We ran r2SCAN+rVV10 on NH4AuBr3 (space group Pmc2_1) (remark: metallic, and in good metals electrons carry most of the heat) and found that its B/G is 2.60, its longitudinal wave speed c_L is 2.62 km s⁻¹, its transverse sound velocity is 1.32 km s⁻¹, its average sound velocity is 1.48 km s⁻¹, its Debye temperature θ_D is 169 K and its κ_ph,min is 0.43 W m⁻¹ K⁻¹.
When Ca2ZnPN (space group P21/m) is calculated with r2SCAN, the B/G is 1.59, the longitudinal wave speed c_L is 6.15 km s⁻¹, the transverse sound velocity is 3.60 km s⁻¹, the average sound velocity is 3.99 km s⁻¹, the Debye temperature θ_D is 448 K and the κ_ph,min is 1.1 W m⁻¹ K⁻¹.
We ran r2SCAN on TlPt2S3 (space group P-3m1) and found that its B/G is 1.72, its longitudinal wave speed c_L is 2.71 km s⁻¹, its transverse sound velocity is 1.55 km s⁻¹, its average sound velocity is 1.72 km s⁻¹, its Debye temperature θ_D is 182 K and its κ_ph,min is 0.41 W m⁻¹ K⁻¹.
We ran r2SCAN+rVV10 on the silver niobium vanadium sulfide Ag15Nb2V3S20 (space group P-42m) and found that its B/G is 2.71, its longitudinal wave speed c_L is 3.13 km s⁻¹, its transverse sound velocity is 1.56 km s⁻¹, its average sound velocity is 1.75 km s⁻¹, its Debye temperature θ_D is 175 K and its κ_ph,min is 0.39 W m⁻¹ K⁻¹.
When the nickel rhodium fluoride NiRhF6 (space group R-3) is calculated with r2SCAN+U, the B/G is 1.33, the longitudinal wave speed c_L is 4.34 km s⁻¹, the transverse sound velocity is 2.66 km s⁻¹, the average sound velocity is 2.93 km s⁻¹, the Debye temperature θ_D is 383 K and the κ_ph,min is 1.0 W m⁻¹ K⁻¹.
When intermetallic La2PdCu4Ga3 (space group P-4m2) is calculated with r2SCAN (remark: metallic, and in good metals electrons carry most of the heat), the B/G is 4.98, the longitudinal wave speed c_L is 3.98 km s⁻¹, the transverse sound velocity is 1.59 km s⁻¹, the average sound velocity is 1.80 km s⁻¹, the Debye temperature θ_D is 203 K and the κ_ph,min is 0.57 W m⁻¹ K⁻¹.
When the calcium zinc silicide Ca3Zn2Si2 (space group C2/m) is calculated with r2SCAN (remark: metallic, and in good metals electrons carry most of the heat), the B/G is 1.54, the longitudinal wave speed c_L is 5.30 km s⁻¹, the transverse sound velocity is 3.13 km s⁻¹, the average sound velocity is 3.46 km s⁻¹, the Debye temperature θ_D is 363 K and the κ_ph,min is 0.80 W m⁻¹ K⁻¹.
We ran r2SCAN+rVV10 on ZnInGaTeSe3 (space group P1) and found that its B/G is 1.83, its longitudinal wave speed c_L is 3.56 km s⁻¹, its transverse sound velocity is 2.00 km s⁻¹, its average sound velocity is 2.23 km s⁻¹, its Debye temperature θ_D is 221 K and its κ_ph,min is 0.47 W m⁻¹ K⁻¹.
We ran r2SCAN on Zr4Si3Sb5 (space group P-4m2) (remark: metallic, and in good metals electrons carry most of the heat) and found that its B/G is 1.36, its longitudinal wave speed c_L is 5.52 km s⁻¹, its transverse sound velocity is 3.36 km s⁻¹, its average sound velocity is 3.72 km s⁻¹, its Debye temperature θ_D is 399 K and its κ_ph,min is 0.89 W m⁻¹ K⁻¹.
When C14H12ClCoN11 (space group P21) is calculated with r2SCAN+rVV10, the B/G is 2.12, the longitudinal wave speed c_L is 3.84 km s⁻¹, the transverse sound velocity is 2.06 km s⁻¹, the average sound velocity is 2.30 km s⁻¹, the Debye temperature θ_D is 315 K and the κ_ph,min is 0.93 W m⁻¹ K⁻¹.
When the strontium yttrium silver telluride SrYAgTe3 (space group P2_1/m) is calculated with r2SCAN+rVV10, the B/G is 2.03, the longitudinal wave speed c_L is 3.34 km s⁻¹, the transverse sound velocity is 1.82 km s⁻¹, the average sound velocity is 2.03 km s⁻¹, the Debye temperature θ_D is 192 K and the κ_ph,min is 0.39 W m⁻¹ K⁻¹.
When spinel Li2NiMn3O8 is calculated with r2SCAN+U, the B/G is 1.85, the longitudinal wave speed c_L is 7.31 km s⁻¹, the transverse sound velocity is 4.09 km s⁻¹, the average sound velocity is 4.56 km s⁻¹, the Debye temperature θ_D is 635 K and the κ_ph,min is 1.9 W m⁻¹ K⁻¹.
When orthorhombic perovskite CsCaI3 is calculated with r2SCAN+rVV10, the B/G is 2.31, the longitudinal wave speed c_L is 2.62 km s⁻¹, the transverse sound velocity is 1.37 km s⁻¹, the average sound velocity is 1.53 km s⁻¹, the Debye temperature θ_D is 129 K and the κ_ph,min is 0.24 W m⁻¹ K⁻¹.
When the silver zirconium sulfide AgZr3S6 (space group R-3) is calculated with r2SCAN (remark: metallic, and in good metals electrons carry most of the heat), the B/G is 2.01, the longitudinal wave speed c_L is 4.34 km s⁻¹, the transverse sound velocity is 2.37 km s⁻¹, the average sound velocity is 2.65 km s⁻¹, the Debye temperature θ_D is 280 K and the κ_ph,min is 0.64 W m⁻¹ K⁻¹.
We ran r2SCAN on BaZrTeO6 (space group P-31c) and found that its B/G is 2.35, its longitudinal wave speed c_L is 5.21 km s⁻¹, its transverse sound velocity is 2.72 km s⁻¹, its average sound velocity is 3.04 km s⁻¹, its Debye temperature θ_D is 358 K and its κ_ph,min is 0.92 W m⁻¹ K⁻¹.
We ran r2SCAN on baddeleyite-type TiO2 (space group P2_1/c) and found that its B/G is 1.89, its longitudinal wave speed c_L is 8.34 km s⁻¹, its transverse sound velocity is 4.64 km s⁻¹, its average sound velocity is 5.17 km s⁻¹, its Debye temperature θ_D is 723 K and its κ_ph,min is 2.2 W m⁻¹ K⁻¹. Experimentally, TiO2 (rutile, P42/mnm) has a longitudinal speed of sound of 9.21 km/s (isotropic polycrystalline average), a transverse speed of sound of 5.137 km/s (single crystal, 298 K, Hill average from single-crystal constants, ultrasonic pulse) and a Debye temperature of 778.1 K (298 K, from elastic constants, Hill average of single-crystal elastic constants, resonance).
We ran r2SCAN+rVV10 on NiVSe4 (space group Cm) (remark: metallic, and in good metals electrons carry most of the heat) and found that its B/G is 2.26, its longitudinal wave speed c_L is 3.32 km s⁻¹, its transverse sound velocity is 1.75 km s⁻¹, its average sound velocity is 1.96 km s⁻¹, its Debye temperature θ_D is 216 K and its κ_ph,min is 0.52 W m⁻¹ K⁻¹.
We ran r2SCAN on YCoRuSi2 (space group I-4m2) (remark: metallic, and in good metals electrons carry most of the heat) and found that its B/G is 1.59, its longitudinal wave speed c_L is 6.69 km s⁻¹, its transverse sound velocity is 3.91 km s⁻¹, its average sound velocity is 4.34 km s⁻¹, its Debye temperature θ_D is 518 K and its κ_ph,min is 1.3 W m⁻¹ K⁻¹.
We ran r2SCAN on TmFe2B2 (space group I4/mmm) (remark: metallic, and in good metals electrons carry most of the heat) and found that its B/G is 1.84, its longitudinal wave speed c_L is 5.98 km s⁻¹, its transverse sound velocity is 3.36 km s⁻¹, its average sound velocity is 3.74 km s⁻¹, its Debye temperature θ_D is 497 K and its κ_ph,min is 1.4 W m⁻¹ K⁻¹.
We ran r2SCAN on ordered Mg0.75Hg0.25O (space group Cmmm) and found that its B/G is 2.41, its longitudinal wave speed c_L is 6.05 km s⁻¹, its transverse sound velocity is 3.13 km s⁻¹, its average sound velocity is 3.50 km s⁻¹, its Debye temperature θ_D is 472 K and its κ_ph,min is 1.4 W m⁻¹ K⁻¹.
We ran r2SCAN on the hafnium tantalum germanide HfTaGe (space group I4/mmm) (remark: metallic, and in good metals electrons carry most of the heat) and found that its B/G is 2.22, its longitudinal wave speed c_L is 4.52 km s⁻¹, its transverse sound velocity is 2.39 km s⁻¹, its average sound velocity is 2.68 km s⁻¹, its Debye temperature θ_D is 303 K and its κ_ph,min is 0.75 W m⁻¹ K⁻¹.
When intermetallic Ca2YNi4Ga2 (space group C2/m) is calculated with r2SCAN (remark: metallic, and in good metals electrons carry most of the heat), the B/G is 2.74, the longitudinal wave speed c_L is 4.60 km s⁻¹, the transverse sound velocity is 2.28 km s⁻¹, the average sound velocity is 2.56 km s⁻¹, the Debye temperature θ_D is 291 K and the κ_ph,min is 0.74 W m⁻¹ K⁻¹.
When intermetallic BaPd2Au (space group R-3m) is calculated with r2SCAN, the B/G is 2.83, the longitudinal wave speed c_L is 3.54 km s⁻¹, the transverse sound velocity is 1.73 km s⁻¹, the average sound velocity is 1.95 km s⁻¹, the Debye temperature θ_D is 209 K and the κ_ph,min is 0.51 W m⁻¹ K⁻¹.
We ran r2SCAN on KTmS2 (space group R-3m) and found that its B/G is 1.52, its longitudinal wave speed c_L is 4.56 km s⁻¹, its transverse sound velocity is 2.70 km s⁻¹, its average sound velocity is 2.99 km s⁻¹, its Debye temperature θ_D is 304 K and its κ_ph,min is 0.65 W m⁻¹ K⁻¹.
When intermetallic Sc2AgAl3 (space group Fmmm) is calculated with r2SCAN (remark: metallic, and in good metals electrons carry most of the heat), the B/G is 1.45, the longitudinal wave speed c_L is 6.45 km s⁻¹, the transverse sound velocity is 3.87 km s⁻¹, the average sound velocity is 4.28 km s⁻¹, the Debye temperature θ_D is 481 K and the κ_ph,min is 1.1 W m⁻¹ K⁻¹.
We ran r2SCAN+rVV10 on BaAgP (space group P213) and found that its B/G is 2.78, its longitudinal wave speed c_L is 3.45 km s⁻¹, its transverse sound velocity is 1.70 km s⁻¹, its average sound velocity is 1.91 km s⁻¹, its Debye temperature θ_D is 191 K and its κ_ph,min is 0.43 W m⁻¹ K⁻¹.
We ran r2SCAN+rVV10 on C10H18CaO5 (space group P-1) and found that its B/G is 2.40, its longitudinal wave speed c_L is 4.95 km s⁻¹, its transverse sound velocity is 2.56 km s⁻¹, its average sound velocity is 2.87 km s⁻¹, its Debye temperature θ_D is 419 K and its κ_ph,min is 1.3 W m⁻¹ K⁻¹.
When intermetallic SmNiGa2 (space group Cmmm) is calculated with r2SCAN (remark: metallic, and in good metals electrons carry most of the heat), the B/G is 1.78, the longitudinal wave speed c_L is 4.74 km s⁻¹, the transverse sound velocity is 2.69 km s⁻¹, the average sound velocity is 2.99 km s⁻¹, the Debye temperature θ_D is 337 K and the κ_ph,min is 0.81 W m⁻¹ K⁻¹.
When α-GaGeTe is calculated with r2SCAN+rVV10, the B/G is 1.45, the longitudinal wave speed c_L is 3.43 km s⁻¹, the transverse sound velocity is 2.05 km s⁻¹, the average sound velocity is 2.27 km s⁻¹, the Debye temperature θ_D is 224 K and the κ_ph,min is 0.46 W m⁻¹ K⁻¹.
We ran r2SCAN on the copper iron indium sulfide Cu2FeInS4 (space group I-42m) and found that its B/G is 2.97, its longitudinal wave speed c_L is 5.06 km s⁻¹, its transverse sound velocity is 2.44 km s⁻¹, its average sound velocity is 2.74 km s⁻¹, its Debye temperature θ_D is 302 K and its κ_ph,min is 0.76 W m⁻¹ K⁻¹.
When the strontium zinc tungsten oxide Sr2ZnWO6 (space group P2_1/c) is calculated with r2SCAN, the B/G is 2.47, the longitudinal wave speed c_L is 5.79 km s⁻¹, the transverse sound velocity is 2.97 km s⁻¹, the average sound velocity is 3.32 km s⁻¹, the Debye temperature θ_D is 427 K and the κ_ph,min is 1.2 W m⁻¹ K⁻¹.
We ran r2SCAN+rVV10 on ordered In0.75Al0.25Sb (space group I-42m) and found that its B/G is 1.98, its longitudinal wave speed c_L is 3.90 km s⁻¹, its transverse sound velocity is 2.14 km s⁻¹, its average sound velocity is 2.39 km s⁻¹, its Debye temperature θ_D is 221 K and its κ_ph,min is 0.44 W m⁻¹ K⁻¹.